Computed values

* RuCoIrSi6 (I4mm, No. 107): DFT-PBE unit cell volume 261.3 Å³, number of formula units Z 2
* LaY2BiSe4 (P4/mmm): DFT (r2SCAN) cell volume V (8 atoms) 213.9 Å³, volume per atom 26.73 Å³
* LuFeCo5P4 (Amm2, No. 38): DFT (r2SCAN) unit cell volume (22 atoms) 252.6 Å³
* Ho3VO6 (R-3, No. 148): DFT (r2SCAN) unit cell volume (hexagonal axes, 60 atoms) 799.2 Å³
* CdHgZn2Se4 (P3m1, No. 156): Stillinger-Weber (force field) conventional cell volume 201.4 Å³, number of formula units Z 1
* CdHgZnSe3 (Imm2, No. 44): DFT-PBEsol unit cell volume (Z = 2) 316.9 Å³, volume per atom 26.41 Å³
* CoFeO3 (C2/m, No. 12): r²SCAN+U conventional cell volume 215.8 Å³, number of atoms in the cell 20, volume per atom 10.79 Å³
* BeZn3SeTe2S (Pmm2, No. 25): hybrid DFT (HSE06) conventional cell volume (8 atoms) 187.7 Å³
* FeF2 (ferrous fluoride) (Pbca, No. 61): DFT-PBE unit cell volume 139.4 Å³, number of atoms in the cell 12
* Ti6Co5Ni (Immm, No. 71): DFT-PBEsol cell volume V 306.1 Å³, number of formula units Z 2, volume per atom 12.76 Å³
* LiEuPSe4 (Ama2): DFT (r2SCAN) conventional cell volume (Z = 4) 720.4 Å³
* Mo3VSe5Te3 (Pm, No. 6): r²SCAN+D3(BJ) cell volume V (12 atoms) 267.7 Å³
* 3R-NbS2 (R3m): optB88-vdW volume of the conventional unit cell (hexagonal axes) 179.0 Å³, number of formula units Z 3
* half-Heusler TiCoSn: vdW-DF2 conventional cell volume 225.5 Å³, number of formula units Z 4, volume per atom 18.79 Å³
* Fe2N (diiron nitride) (P-3m1, No. 164): DFT (r2SCAN) conventional cell volume (Z = 1) 30.63 Å³
* KEuGeS4 (P21): LAK conventional cell volume (14 atoms) 376.5 Å³